Simulation summary

Q: What does HSE06 give for iron trigallide in No. 136?
A: The unit-cell volume (16 atoms) is 247.4 Å³ and the volume per atom is 15.46 Å³.